| Formula | Symmetry | Method | Result |
|---|---|---|---|
| Pb4ZnTiNb2O12 | Pm | r²SCAN | cell volume (20 atoms) 271.0 Å³ |
| YRh2Hg | P4/mmm | r²SCAN+rVV10 | conventional cell volume (Z = 1) 69.92 Å³ |
| ScNi4In | F-43m | r²SCAN | cell volume V (24 atoms) 319.2 Å³ |
| Al5PAs3Sb | Imm2 | GFN1-xTB (tight binding) | volume of the unit cell 444.4 Å³; number of formula units Z 2 |
| Hf6Al3CN2 | C2/m | HSE12s | volume of the conventional unit cell 383.2 Å³; number of formula units Z 2; volume per atom 15.97 Å³ |
| NiPtTe2 | R3m | r²SCAN+rVV10 | unit cell volume (hexagonal axes, Z = 3) 256.2 Å³ |
| Ge2SO3 | P21 | GGA-PBEsol | conventional cell volume 206.8 Å³; number of formula units Z 2 |
| orthorhombic palladium monosilicide | - | GGA-PBE | volume of the conventional unit cell (8 atoms) 120.4 Å³ |
| BAsO3 | Fdd2 | r²SCAN | unit-cell volume 1058 Å³; number of formula units Z 16; volume per atom 13.23 Å³ |
| ordered In0.5Ga0.5P | Cm | HSE | cell volume V 367.4 Å³; number of atoms in the cell 16 |
| Ga2H2IBr3 | P3m1 | r²SCAN+D3(BJ) | unit-cell volume 162.6 Å³; number of atoms in the cell 8; volume per atom 20.33 Å³ |
| Eu3(BO3)2 | R-3 | r²SCAN | unit cell volume (hexagonal axes) 453.4 Å³; number of atoms in the cell 33; volume per atom 13.74 Å³ |
| Fe17Ni12 | I-43m | r²SCAN | unit-cell volume (58 atoms) 667.0 Å³ |
| Ta7CrAu4 | I4mm | HISS | unit cell volume 409.9 Å³; number of formula units Z 2 |
| C10H11ClN3O4P | P-1 | r²SCAN+rVV10 | unit-cell volume (60 atoms) 631.2 Å³ |
| Co4Pt5Ni4 | I4/m | EAM (force field) | unit-cell volume 320.0 Å³; number of formula units Z 2; volume per atom 12.31 Å³ |